First-principles data

Compound & Space group & Functional & Mean Hf Bader volume [Å^3] & Mean Si Bader volume [Å^3] & Mean O Bader volume [Å^3] \\
\hline
scheelite-type HfSiO4 & I4_1/a, #88 & r²SCAN & 9.5 & 2.7 & 11.5 \\